the junction between LaScO3 and Pb0.5Sr0.5TiO3 grown on GdScO3(001) was studied in a dielectric-dependent hybrid with spin–orbit coupling (remark: this method failed a lab check: barrier for electrons), where its barrier height for electrons going from LaScO3 to Pb0.5Sr0.5TiO3 equals -2.715 eV.
Within HSE06 with spin–orbit coupling, Si/Ge0.875Sn0.125 on Ge(110) is found to have a barrier height for electrons going from Si to Ge0.875Sn0.125 of 0.255 eV, a barrier height for holes going from Si to Ge0.875Sn0.125 of -0.835 eV, a calculated band gap of Si of 0.845 eV and a calculated band gap of Ge0.875Sn0.125 of 0.266 eV.
Within HSE06 with spin–orbit coupling, the junction between AlSb0.0625As0.9375 and Ge grown on GaAs(110) (remark: this method failed a lab check: barrier for electrons) is found to have a barrier height for electrons going from AlSb0.0625As0.9375 to Ge of 0.026 eV.
the junction between Ga0.875In0.125N and GaN grown on GaN(10−10) was studied in HSE06 with spin–orbit coupling, where its barrier height for electrons going from Ga0.875In0.125N to GaN equals 0.308 eV, its calculated band gap of Ga0.875In0.125N equals 2.769 eV and its calculated band gap of GaN equals 3.222 eV.
Within HSE06 with spin–orbit coupling, the junction between In0.1875Al0.1875Ga0.625As and AlP0.6875As0.3125 grown on GaAs(001) is found to have a barrier height for electrons going from In0.1875Al0.1875Ga0.625As to AlP0.6875As0.3125 of -0.208 eV, a barrier height for holes going from In0.1875Al0.1875Ga0.625As to AlP0.6875As0.3125 of 0.752 eV, a calculated band gap of In0.1875Al0.1875Ga0.625As of 1.336 eV and a calculated band gap of AlP0.6875As0.3125 of 1.880 eV.
ZnSe/MgSe on MgS0.5Se0.5(001) was studied in HSE06 with spin–orbit coupling, where its barrier height for electrons going from ZnSe to MgSe equals 0.468 eV, its barrier height for holes going from ZnSe to MgSe equals 0.926 eV, its calculated band gap of ZnSe equals 2.15 eV and its calculated band gap of MgSe equals 3.54 eV.
the junction between β-Ga1.5Al0.5O3 and β-Al1.5In0.25Ga0.25O3 grown on β-Ga2O3(−201) was studied in a dielectric-dependent hybrid with spin–orbit coupling, where its barrier height for electrons going from β-Ga1.5Al0.5O3 to β-Al1.5In0.25Ga0.25O3 equals 0.685 eV, its calculated band gap of β-Ga1.5Al0.5O3 equals 5.41 eV and its calculated band gap of β-Al1.5In0.25Ga0.25O3 equals 6.25 eV.
Within HSE06 with spin–orbit coupling, Si0.875Ge0.125/Si0.25Ge0.75 on Si0.75Ge0.25(001) is found to have a barrier height for electrons going from Si0.875Ge0.125 to Si0.25Ge0.75 of 0.328 eV, a barrier height for holes going from Si0.875Ge0.125 to Si0.25Ge0.75 of -0.597 eV, a calculated band gap of Si0.875Ge0.125 of 0.997 eV and a calculated band gap of Si0.25Ge0.75 of 0.728 eV.
the junction between Sn0.125Si0.875 and Ge grown on Ge(001) was studied in HSE06 with spin–orbit coupling, where its barrier height for electrons going from Sn0.125Si0.875 to Ge equals 0.484 eV and its calculated band gap of Ge equals 0.716 eV.
Within HSE06 with spin–orbit coupling, the junction between GaP0.0625As0.9375 and AlP grown on AlP(110) is found to have a barrier height for electrons going from GaP0.0625As0.9375 to AlP of -0.382 eV, a barrier height for holes going from GaP0.0625As0.9375 to AlP of 1.33 eV, a calculated band gap of GaP0.0625As0.9375 of 1.30 eV and a calculated band gap of AlP of 2.25 eV.
PbSnO3/Ba0.5Pb0.5TiO3 on PbSnO3(001) was studied in a dielectric-dependent hybrid with spin–orbit coupling (remark: this method failed a lab check: barrier for electrons), where its barrier height for electrons going from PbSnO3 to Ba0.5Pb0.5TiO3 equals -0.309 eV.
Within HSE06 with spin–orbit coupling, the junction between Ga0.3125In0.6875As and Al0.375In0.625As grown on InP(001) is found to have a barrier height for electrons going from Ga0.3125In0.6875As to Al0.375In0.625As of 0.461 eV, a barrier height for holes going from Ga0.3125In0.6875As to Al0.375In0.625As of 0.210 eV, a calculated band gap of Ga0.3125In0.6875As of 0.477 eV and a calculated band gap of Al0.375In0.625As of 1.149 eV.
β-Ga2O3/β-Al0.75In0.5Ga0.75O3 on β-Al0.75In0.5Ga0.75O3(001) was studied in a dielectric-dependent hybrid with spin–orbit coupling, where its barrier height for electrons going from β-Ga2O3 to β-Al0.75In0.5Ga0.75O3 equals 0.150 eV, its calculated band gap of β-Ga2O3 equals 4.797 eV and its calculated band gap of β-Al0.75In0.5Ga0.75O3 equals 4.942 eV.
the junction between KNbO3 and Ca0.5Sr0.5SnO3 grown on BaGeO3(001) was studied in a dielectric-dependent hybrid with spin–orbit coupling (remark: this method failed a lab check: barrier for electrons), where its barrier height for electrons going from KNbO3 to Ca0.5Sr0.5SnO3 equals 1.361 eV.
the junction between InAs and In0.6875Al0.3125As0.75Sb0.25 grown on In0.625Al0.375As(001) was studied in HSE06 with spin–orbit coupling, where its barrier height for electrons going from InAs to In0.6875Al0.3125As0.75Sb0.25 equals 0.489 eV, its barrier height for holes going from InAs to In0.6875Al0.3125As0.75Sb0.25 equals -0.120 eV, its calculated band gap of InAs equals 0.319 eV and its calculated band gap of In0.6875Al0.3125As0.75Sb0.25 equals 0.688 eV.
In0.5Ga0.5P/In0.125Al0.125Ga0.75As0.125P0.875 on GaAs(001) was studied in HSE06 with spin–orbit coupling, where its barrier height for electrons going from In0.5Ga0.5P to In0.125Al0.125Ga0.75As0.125P0.875 equals -0.00916 eV, its barrier height for holes going from In0.5Ga0.5P to In0.125Al0.125Ga0.75As0.125P0.875 equals -0.114 eV, its calculated band gap of In0.5Ga0.5P equals 1.94 eV and its calculated band gap of In0.125Al0.125Ga0.75As0.125P0.875 equals 1.82 eV.